DFT results

LiSrAsS₃ (P2₁/c)
functional: DFT (r2SCAN)
effective hole mass along the crystallographic c axis: 1.2 m0
m_h* (∥ b): 1.8 m0
effective hole mass m_h along the reciprocal axis a*: 17 m0

MnP₂O₇ (P2₁)
functional: r2SCAN+U
a-axis hole effective mass: 6.5 m0
m_h* (∥ b): 26 m0

K₂CeCoO₄ (I-4)
functional: r2SCAN+U
m_h* (ab plane): 3.9 m0
effective hole mass along the crystallographic c axis: 6.7 m0

benitoite-type KMgP₃O₉
functional: DFT (r2SCAN)
m_h* (ab plane): 7.9 m0
effective hole mass along the crystallographic c axis: 1.6 m0

RbLiErCl₅ (C2/c)
functional: r2SCAN+rVV10
m_h* (∥ b): 4.9 m0
effective hole mass along a direction tilted 2° from the normal to the b–c plane: 5.7 m0
effective mass of holes at 2° to the c-axis: 19 m0

CuZnAuO₄ (Imma)
functional: DFT (r2SCAN)
m_h* (∥ b): 1.2 m0
a-axis hole effective mass: 12 m0

ZnSeO₃ (Pnma)
functional: DFT (r2SCAN)
m_h* (∥ b): 1.9 m0
effective hole mass along the crystallographic c axis: 3.1 m0
a-axis hole effective mass: 3.8 m0

FrMgInF6 (Imma)
functional: DFT (r2SCAN)
a-axis hole effective mass: 5.3 m0
effective hole mass along the crystallographic c axis: 24 m0
m_h* (∥ b): 26 m0